Simulation summary

hexagonal Na6MnO4 (space group P6_3mc) by r2SCAN+U → effective valence band density of states (300 K) 3.4e+21 cm⁻³, energy separation to the next valence band of the same spin 0.00 eV, energy separation between the spin-up and spin-down valence-band maxima 1.52 eV
rhombohedral Na2PbVBr6 (space group R3) by r2SCAN+U+rVV10 → effective valence band density of states (300 K) 4.5e+20 cm⁻³, energy separation to the next valence band of the same spin 0.03 eV, energy separation between the spin-up and spin-down valence-band maxima 1.16 eV